1. Cr₂MoSe₄Te₂ [P3m1], under 4.5 GPa pressure: PBEsol+DMFT (remark: not the ground state) electronic heat capacity coefficient γ 8.253 mJ/(mol K²)
2. HfCo₂P₂(10-11) surface [P-3m1], 13.9 Å thick layer: PBEsol+DMFT electronic heat capacity coefficient γ 21.740 mJ/(mol K²)
3. Co2Al [Cmmm]: PBEsol+DMFT electronic heat capacity coefficient γ 37.86 mJ/(mol K²)
4. Hf₄Ni₄BiSb₃ [Amm2]: PBEsol+DMFT electronic heat capacity coefficient γ 15.28 mJ/(mol K²)
5. TiRh₄Zn₂Al [P4/mmm]: PBEsol+DMFT electronic heat capacity coefficient γ 4.712 mJ/(mol K²)
6. Ca₂CuS₃ [Immm]: PBEsol+DMFT electronic heat capacity coefficient γ 1.656 mJ/(mol K²)
7. MnFe3Si4 [R3]: PBEsol+DMFT electronic heat capacity coefficient γ 26.968 mJ/(mol K²)
8. NbMoRuCo [F-43m], -1.2% uniaxial deformation along [111]: PBEsol+DMFT electronic heat capacity coefficient γ 18.252 mJ/(mol K²)
9. TiNi₂In [P4/mmm]: PBEsol+DMFT electronic heat capacity coefficient γ 6.272 mJ/(mol K²)
10. RbFe₂As₂ [I4/mmm]: PBEsol+DMFT electronic heat capacity coefficient γ 40.740 mJ/(mol K²)
11. CaRhAs [P2₁3], under 6 GPa pressure: PBEsol+DMFT electronic heat capacity coefficient γ 1.641 mJ/(mol K²)
12. cubic Nb₃Sn: PBEsol+DMFT electronic heat capacity coefficient γ 21.684 mJ/(mol K²) [experiment: Sommerfeld coefficient 54 mJ/(mol K²) (0 K, sintered powder, in 52 kG field)]